{"compound": "rhombohedral AgBS2", "space_group": "No. 161", "system": "T = 300 K", "method": "DFT-r2SCAN", "upper cut-off frequency enclosing 90% of the integrated spectral thermal conductivity κ(ω) for 100 nm grains [1/cm]": 103}
{"compound": "rhombohedral SrZr(BO3)2", "space_group": "No. 148", "system": "T = 600 K", "method": "DFT-r2SCAN", "upper cut-off frequency enclosing 50% of the integrated spectral thermal conductivity κ(ω) for 100 nm grains [1/cm]": 75, "upper cut-off frequency enclosing 90% of the integrated spectral thermal conductivity κ(ω) for 100 nm grains [1/cm]": 246}